{"compound": "Ge2SeS", "space_group": "P-1", "system": "light: sun, lifetime: 1, gap: HSE06, bands: semilocal", "method": "a photovoltaic cell's simulation (drift-diffusion, with HSE06's gap and AMSET on r2SCAN's bands)", "PCE under solar illumination [%]": 11.3, "PV cell open circuit voltage under solar irradiation [V]": 0.78, "short-circuit responsivity under the solar spectrum [mA/W]": 187, "solar cell fill factor in sunlight [%]": 77}